Computed values

Compound	Space group	Functional	Absorption of a small sphere in water (400 to 700 nm) [μm²/μm³]	Absorption of a small sphere in water (700 to 1350 nm) [μm²/μm³]
VFe4Rh	Cmmm, #65	r2SCAN	9.2	5.3
ordered Hf0.5Zr0.5Rh	Amm2, #38	r2SCAN	13	5.6
VMoAl	Cmcm, #63	r2SCAN	10	3.9
La2AuIn8	P4/mmm, #123	r2SCAN	16	3.6
Ti2VIr	P42/mmc, #131	r2SCAN	13	3.2
Ca2Zn2Ga	C2/c, #15	r2SCAN	24	4.2
Y2Ta2C3	C2/m, #12	r2SCAN	16	8.0
Nb12MoAl3	Pmmm	r2SCAN	12	3.2
Ca2Ir5Ga4	Fmmm, #69	r2SCAN	21	4.8
Ca2Pt4InSn3	P-4m2, #115	r2SCAN	29	5.5
TaV2PtN	P4/mmm	r2SCAN	12	4.2
TiMo2CoP4	P-3m1	r2SCAN	12	5.2
Y2Zn7In	P-4m2	r2SCAN	18	5.8
SrZnAs2	Pnma	r2SCAN	6.3	2.7
Y2C2Te	C2/c, #15	r2SCAN	18	6.8
ScRh3	P63/mmc, #194	r2SCAN	12	3.7
Rh2InSn	P4/mmm, #123	r2SCAN	18	7.5
La6In5Sn	Immm, #71	r2SCAN	19	4.0
Ca2MgZn16	R3m, #160	r2SCAN	9.4	3.7
Ca2NiSi2	C2/m	r2SCAN	21	8.6
MnNi4Ir	Cmmm, #65	r2SCAN	12	3.3
GeSe2F5	C2/m, #12	r2SCAN+rVV10	2.8	6.2
ScRhAl	Imma, #74	r2SCAN	18	6.1
ZrRuIn5	P4/mmm	r2SCAN	13	6.8
Pd3Se2	R32, #155	r2SCAN	26	5.1
NaCl-type tin selenide	-	r2SCAN+rVV10	8.3	2.1
Y3CuAu3	Imm2	r2SCAN	32	4.4
MgAgAu4	C2/m, #12	r2SCAN	31	2.1
Sr2Ag2Zn15	R-3m, #166	r2SCAN	12	3.1
Ti5Ge3	P63/mcm, #193	r2SCAN	16	4.4
Ba3Pd4Bi2As2	P-3m1	r2SCAN+rVV10	27	8.6
Hf2CoCu	Fm-3m, #225	r2SCAN	16	6.7